Calculated properties

Crystal & Symmetry & Functional & Magnetic moment per atom [μ_B/atom] \\
\hline
Cr1 O2 Sb2 Se3 & No. 139 & r2SCAN & 0.00 \\
F6 Ni1 Pb1 & No. 148 & HSE06 & 0.00 \\
Cd2 Ra1 Sb2 & No. 62 & HSE06+D3 & 0.00 \\
Au1 Co1 Zr4 & No. 123 & r2SCAN & 0.00 \\